C20H13Br2As in #2 by rVV10 -> unit cell volume (Z = 2) 830.5 Å³, volume per atom 11.54 Å³
Ra2MoO5 in Pna21 by HSE06 hybrid DFT -> conventional cell volume (32 atoms) 539.2 Å³
CaRh5Y4 in #123 by r2SCAN meta-GGA -> volume of the conventional unit cell 199.2 Å³, number of formula units Z 1
Pt2Si2S5O in Cm by rVV10 -> unit cell volume 400.5 Å³, number of formula units Z 2
AlAu2GaSr in #129 by r2SCAN meta-GGA -> unit cell volume 213.2 Å³, number of atoms in the cell 10
defect chalcopyrite CdIn2Te4 in I-4 by revPBE+D3 -> cell volume V (Z = 2) 476.0 Å³
Na2C2O5 in P21 by r2SCAN meta-GGA -> conventional cell volume (Z = 2) 207.4 Å³
ReRu4V5 in #123 by HSE06 hybrid DFT -> conventional cell volume (10 atoms) 132.1 Å³